First-principles data

[r2SCAN+rVV10] Na8I3Br4 [No. 12]: total spin magnetic moment with spin-orbit coupling = 0.96 μB per formula unit
[r2SCAN+U] Rb2CaPu3O12 [No. 2]: total spin magnetic moment with spin-orbit coupling = 1.83 μB per formula unit